Simulation summary

formula & symmetry & system & functional & remark & result \\
\hline
L12 RhMn$_3$(1 0 0) surface & Pm$\bar{3}$m, #221 & top layer 2 Mn, then MnRh & r²SCAN & - & work function 4.28 eV \\
NbBaF6 & R-3m & - & r²SCAN & - & formation energy from the elements -3.61 eV per atom \\
HfMnBr$_6$ & R$\bar{3}$, #148 & - & HSE & doubtful & hole effective mass m$_h$* harmonically averaged over directions 2.049 m_0 \\
ZnCo$_2$FeC & C2/m, #12 & - & r²SCAN & - & average QTAIM charge of Fe 0.53 e; average QTAIM charge of Co 0.32 e; average QTAIM charge of Zn 0.17 e; average QTAIM charge of C -1.34 e \\
Al$_3$AsSe$_3$ & Cmc2$_1$, #36 & Si-for-Al substitution ($\mathrm{Si_{Al}}$) & r2SCAN+rVV10, against HSE06's band edges & - & donor level below the CBM 0.82 eV; trap depth of the deepest defect level, relative to the nearest band edge 0.82 eV \\
YAlN2 & I-42d & - & LDA & doubtful: it includes the strain energy of another functional's geometry & formation energy from the elements -1.86 eV per atom \\
Cu$_2$Ni$_2$Sr$_3$Sb$_4$ & P$\bar{3}$m1, #164 & - & r2SCAN+rVV10 & - & volume-normalized absorption cross section of a small nanosphere in water (400–700 nm) 14 μm²/μm³; volume-normalized absorption cross section of a small nanosphere in water (700–1350 nm) 10 μm²/μm³ \\
TaRhCu2 & I-4m2 & - & r²SCAN & - & wavelength at the reflectance minimum 420 nm; reflectance at the dip minimum 47 % \\
non-crystalline Si$_{0.85}$Ca$_{0.15}$O$_x$N$_y$ (N/(N+O) = 0.52) & - & - & r2SCAN+rVV10 & a learned potential made the glass; this method failed its lab check; its conductivities tend to be low & Allen–Feldman thermal conductivity κ$_{AF}$ at T = 100 K 0.448 W/m-K; Allen–Feldman thermal conductivity κ$_{AF}$ at T = 150 K 0.679 W/m-K; Allen–Feldman thermal conductivity κ$_{AF}$ at T = 200 K 0.849 W/m-K; Allen–Feldman thermal conductivity κ$_{AF}$ at T = 250 K 0.974 W/m-K; Allen–Feldman thermal conductivity κ$_{AF}$ at T = 400 K 1.20 W/m-K; Allen–Feldman thermal conductivity κ$_{AF}$ at T = 500 K 1.27 W/m-K \\
Cd$_2$CaAs$_2$ & P$\bar{3}$m1, #164 & - & HSE & - & calculated lowest direct bandgap 0.97 eV \\
Ca$_2$SrBa$_3$S$_6$ & C2/m, #12 & - & HSE & - & calculated bandgap 3.08 eV \\
Li$_6$Rb$_5$B$_{11}$O$_{22}$ & C2, #5 & - & HSE & - & lattice parameter a 11.718 angstrom; b-axis length 7.105 angstrom; lattice parameter c 13.902 angstrom \\
U$_2$LaNa$_3$S$_6$ & C2/m, #12 & - & HSE & - & calculated bandgap 0.58 eV \\
Au$_2$Ni$_3$Sr & P6/mmm, #191 & - & r²SCAN & - & V$_{zz}$ at the Sr nucleus 6.78 ×10²¹ V/m²; asymmetry parameter of the electric field gradient at Sr 0.00; Sr NQCC (absolute value) 50.0 MHz; Sr NQR frequency ν$_{NQR}$ (highest line) 8.34 MHz \\
Al$_7$Ga$_6$ & C2/m, #12 & - & r²SCAN & - & mean Bader atomic volume of gallium 20.4 Å3; mean Bader atomic volume of aluminum 15.2 Å3 \\
CuCs$_3$Cl$_4$ & Pmn2$_1$, #31 & - & r2SCAN+rVV10 & - & minimum copper–chlorine bond distance d$_{min}$ 2.23 angstrom; minimum cesium–chlorine bond distance d$_{min}$ 3.30 angstrom \\
RhLiNaCl$_6$ & P$\bar{3}$1c, #163 & - & r²SCAN & - & calculated bandgap 0.00 eV \\
CuPt-ordered Ga$_{0.5}$Al$_{0.5}$As & - & - & r2SCAN with spin–orbit coupling & - & σ/τ (undoped, 900 K) 0.0022 ×10¹⁸ per Ω m s \\
AmAsO$_4$ & I4$_1$/a, #88 & - & r²SCAN & - & magnitude of the Am spin magnetic moment with spin-orbit coupling 5.36 Bohr magnetons \\
Si/Si0.5625Ge0.4375 on Si0.78125Ge0.21875(001) & - & - & HSE06 with spin–orbit coupling & - & conduction band step from Si to Si$_{0.5625}$Ge$_{0.4375}$ 0.290 eV; valence band step from Si$_{0.5625}$Ge$_{0.4375}$ to Si -0.347 eV; calculated bandgap of Si 0.979 eV; calculated bandgap of Si$_{0.5625}$Ge$_{0.4375}$ 0.922 eV \\
ZrTaC2 & C2/m & neutral Zr vacancy, 32-atom cell & r²SCAN & - & density of electronic states g(E) within roughly 0.4 eV on either side of the Fermi level 0.206 states/eV per atom \\
UMgTl$_2$Se$_4$ & P2/m, #10 & - & r2SCAN+rVV10 shifted to the HSE06 gap & - & RI (long-wavelength limit) 2.71; ε$_{inf}$ 7.33; optical constant n at 589 nm 3.03; long-wavelength birefringence 0.140; birefringence value (Δn) at λ = 589 nm 0.169; photon energy at which the direct absorption coefficient reaches 1 μm⁻¹ 2.15 eV \\
CrTeBr & R3m, #160 & - & r2SCAN+rVV10 & - & formation energy from the elements -0.84 eV per atom \\
ordered Mg$_{0.5}$Hg$_{0.5}$S & Cm, #8 & - & r²SCAN & signs depend on the cell's orientation & piezoelectric strain coefficient d$_{31}$ -3.0 pC/N; piezoelectric strain coefficient d$_{32}$ 7.8 pC/N; piezoelectric strain coefficient d$_{33}$ -4.9 pC/N; piezoelectric strain coefficient d$_{35}$ 8.5 pC/N \\